{"formula": "CsDy2Ag3Te5", "sg": "Cmcm", "xc": "r²SCAN+rVV10", "conventional cell volume [Å³]": 1354, "number of formula units Z": 4}
{"formula": "HfTiSe2Te2", "sg": "P3m1", "xc": "r²SCAN+rVV10", "volume of the conventional unit cell [Å³]": 159.3, "number of formula units Z": 1, "volume per atom [Å³]": 26.55}
{"formula": "germanium selenide (GeSe)", "sg": "P6_3mc", "xc": "DFT-LDA", "cell volume [Å³]": 105.4, "number of atoms in the cell": 4}
{"formula": "LaSc24In7S48", "sg": "R3", "xc": "r²SCANh", "unit-cell volume (hexagonal axes) [Å³]": 5174, "number of atoms in the cell": 240}
{"formula": "Ba4P2O", "sg": "I4mm", "xc": "r²SCAN+rVV10", "cell volume (Z = 2) [Å³]": 438.1}
{"formula": "CuCd2(AsO4)2", "sg": "P-1", "xc": "r²SCAN+U", "volume of the conventional unit cell [Å³]": 177.2, "number of atoms in the cell": 13}
{"formula": "SrZn5Se6", "sg": "C2/m", "xc": "PET-OMat-S (machine-learned potential)", "volume of the unit cell [Å³]": 536.3, "number of formula units Z": 2}
{"formula": "Cs2LiAlH6", "sg": "P-3m1", "xc": "PET-MAD-S 1.6 (machine-learned potential)", "conventional cell volume [Å³]": 162.6, "number of formula units Z": 1, "volume per atom [Å³]": 16.26}
{"formula": "NaRhVO4", "sg": "Pnma", "xc": "PBE+U", "cell volume [Å³]": 299.3, "number of formula units Z": 4}
{"formula": "HfNi2Ru4Zn", "sg": "Amm2", "xc": "r²SCAN", "unit cell volume [Å³]": 218.5, "number of atoms in the cell": 16}
{"formula": "hedyphane (Ca2Pb3As3O12Cl)", "xc": "GGA-PBEsol", "unit-cell volume (Z = 2) [Å³]": 637.9}
{"formula": "Cu3TaSe2S2", "sg": "Cmm2", "xc": "HSE", "unit cell volume [Å³]": 363.2, "number of formula units Z": 2}